| Crystal | Space group | System | Functional | Remark | Result | measured |
|---|---|---|---|---|---|---|
| PrNiGe | P63/mmc | no spin | DFT-r2SCAN | - | ρ 7.31 g/cm³; total density of states (TDOS) at EF 0.958 per eV per atom | - |
| non-crystalline GeTe (atomic ratio Ge:Te = 36:64) | - | - | a learned potential | - | mass density 5.384 g/cm³; atomic density 30.076 atoms/nm³; mean coordination number 2.850 | - |
| Y6C2N | C2/m | - | DFT-r2SCAN | - | ρ 4.71 g/cm³; energy relative to the most stable decomposition products 21 meV per atom; atomization energy per atom 5.66 eV per atom; total density of states (TDOS) at EF 0.54 per eV per atom | - |
| AgRuPO5 | I4/mmm | - | r2SCAN+rVV10 | - | ρ 6.11 g/cm³; energy relative to the most stable decomposition products 205 meV per atom; atomization energy per atom 4.80 eV per atom | - |
| tetragonal Fe3Rh | P4/mmm, no. 123 | - | DFT-r2SCAN | - | ρ 8.93 g/cm³; energy relative to the most stable decomposition products -13 meV per atom; atomization energy per atom 5.02 eV per atom; total density of states (TDOS) at EF 0.32 per eV per atom | - |
| Nb3W3Mo3MnFe2 | Imm2 | - | DFT-r2SCAN | doubtful | ρ 11.71 g/cm³; mean nearest-neighbour distance 2.692 Å; unit-cell parameter a 4.414 Å; lattice parameter b 13.23 Å; unit-cell edge length c 6.237 Å; average distance between Mn and its 8 nearest neighbours 2.691 Å | - |
| non-crystalline GeSbS (atomic ratio Ge:Sb:S = 44:20:36) | - | - | r2SCAN+rVV10 | a learned potential made the glass | mass density 4.43 g/cm³ | - |
| rhombohedral Nd6UO12 | R-3, no. 148 | - | DFT-r2SCAN | - | ρ 7.16 g/cm³; energy relative to the most stable decomposition products -43 meV per atom | - |
| orthorhombic ordered AlAs0.75Sb0.25 | I212121, no. 24 | - | DFT-HSE06 | - | ρ 3.875 g/cm³; mean nearest-neighbour distance 2.489 Å; unit-cell parameter a 5.798 Å; lattice parameter b 5.801 Å; unit-cell edge length c 23.16 Å | - |
| triclinic Ni7PtSi8 | P-1, no. 2 | - | DFT-r2SCAN | - | ρ 6.99 g/cm³; energy relative to the most stable decomposition products 6 meV per atom; atomization energy per atom 5.22 eV per atom; total density of states (TDOS) at EF 0.27 per eV per atom | - |
| orthorhombic Sc3Al8Ge | Cmmm, no. 65 | spin polarisation off | DFT-r2SCAN | - | ρ 3.43 g/cm³; atomization energy per atom 4.17 eV per atom; total density of states (TDOS) at EF 0.349 per eV per atom | - |
| CaZn2Al2Ge2 | P-3m1 | - | DFT-r2SCAN | - | ρ 4.29 g/cm³; energy relative to the most stable decomposition products 32 meV per atom; atomization energy per atom 3.17 eV per atom; total density of states (TDOS) at EF 0.12 per eV per atom | - |
| hexagonal ordered Mg0.5Zn1.5Pt | P6/mmm, no. 191 | - | DFT-r2SCAN | - | ρ 10.49 g/cm³; mean nearest-neighbour distance 2.636 Å; unit-cell parameter a 5.118 Å; unit-cell edge length c 4.259 Å; ⟨dNN⟩ (Pt site, 6-fold coordination) 2.592 Å | - |
| hexagonal KHgC4 | P6/mmm, no. 191 | - | DFT-r2SCAN | - | ρ 4.40 g/cm³; energy relative to the most stable decomposition products -4 meV per atom; atomization energy per atom 5.41 eV per atom; total density of states (TDOS) at EF 0.24 per eV per atom | - |
| tetragonal MnPtPdNi5 | P4/mmm, no. 123 | - | DFT-PBEsol | - | ρ 11.43 g/cm³; mean nearest-neighbour distance 2.496 Å; unit-cell parameter a 3.676 Å; unit-cell edge length c 6.984 Å; ⟨dNN⟩ (Mn site, 12-fold coordination) 2.508 Å | - |
| MgVSe2 | R-3m | - | DFT-r2SCAN | - | ρ 4.92 g/cm³; energy relative to the most stable decomposition products 62 meV per atom; atomization energy per atom 4.06 eV per atom | - |
| CaRuSiSe5 | Pc | - | DFT-r2SCAN | - | ρ 4.76 g/cm³; energy relative to the most stable decomposition products 55 meV per atom; atomization energy per atom 4.13 eV per atom | - |
| non-crystalline Si–Al–O (22.1 at.% Si, 13.5 at.% Al and 64.4 at.% O) | - | - | r2SCAN+rVV10 | a learned potential made the glass | mass density 2.33 g/cm³ | - |
| Ni2ScSbO6 | R3 | - | DFT-r2SCAN | - | ρ 5.84 g/cm³; energy relative to the most stable decomposition products -3 meV per atom; atomization energy per atom 5.30 eV per atom | - |
| monoclinic hafnium tungstate (HfW2O8) | C2/c, no. 15 | - | r2SCAN+rVV10 | - | ρ 8.10 g/cm³; energy relative to the most stable decomposition products 32 meV per atom; atomization energy per atom 6.92 eV per atom | - |
| monoclinic TlV2Cl8 | C2/m, no. 12 | - | DFT-r2SCAN | - | ρ 2.87 g/cm³; energy relative to the most stable decomposition products 60 meV per atom; atomization energy per atom 3.40 eV per atom; total density of states (TDOS) at EF 0.61 per eV per atom | - |
| Li3PSe4 | I-42m | - | DFT-r2SCAN | - | ρ 3.315 g/cm³; mean nearest-neighbour distance 2.349 Å; unit-cell parameter a 5.927 Å; unit-cell edge length c 10.48 Å; ⟨dNN⟩ (Li site, 4-fold coordination) 2.571 Å | - |
| hexagonal Zr3S | P6322, no. 182 | - | DFT-r2SCAN | - | ρ 5.822 g/cm³; mean nearest-neighbour distance 2.473 Å; unit-cell parameter a 5.924 Å; unit-cell edge length c 5.738 Å; ⟨dNN⟩ (S site, 6-fold coordination) 2.473 Å | - |
| Zr2Ge2SbTe | P4/nmm | - | r2SCAN+rVV10 | - | ρ 7.32 g/cm³; energy relative to the most stable decomposition products -3 meV per atom; atomization energy per atom 5.04 eV per atom; total density of states (TDOS) at EF 0.21 per eV per atom | - |
| TaNb2C3 | P63/mmc | - | DFT-r2SCAN | - | ρ 9.89 g/cm³; energy relative to the most stable decomposition products 30 meV per atom; atomization energy per atom 7.92 eV per atom; total density of states (TDOS) at EF 0.33 per eV per atom | - |
| amorphous Cu68Ti24N8 | - | - | DFT-r2SCAN | a learned potential made the glass | mass density 7.382 g/cm³; energy of formation from the elements -0.199 eV per atom | - |
| Hg3(BF4)AsTe | P3m1 | - | r2SCAN+rVV10 | - | ρ 7.07 g/cm³; energy relative to the most stable decomposition products -63 meV per atom; atomization energy per atom 3.39 eV per atom | - |
| tetragonal calcium copper tetrasilicate (CaCuSi4O10) | P4/ncc, no. 130 | - | r2SCAN+U | - | ρ 3.08 g/cm³; energy relative to the most stable decomposition products 7 meV per atom | density 3.04 g/cm³ (tetragonal) |
| non-crystalline GeAsTeSe (atomic ratio Ge:As:Te:Se = 34:30:22:14) | - | - | r2SCAN+rVV10 | a learned potential made the glass | mass density 5.09 g/cm³ | - |
| NaSbSe2 | C2/c | - | DFT-r2SCAN | - | ρ 4.59 g/cm³; energy relative to the most stable decomposition products -57 meV per atom; atomization energy per atom 2.93 eV per atom | NaSbSe2 (β, NaCl type, high-temperature modification, Fm-3m): density 4.73 g/cm³ (X-ray density) |
| monoclinic BiScO4 | P2/c, no. 13 | - | r2SCAN+rVV10 | - | ρ 7.04 g/cm³; energy relative to the most stable decomposition products 18 meV per atom; atomization energy per atom 5.23 eV per atom | - |
| non-crystalline SnGeTe (atomic ratio Sn:Ge:Te = 15:14:71) | - | - | r2SCAN+rVV10 | a learned potential made the glass | mass density 5.70 g/cm³ | - |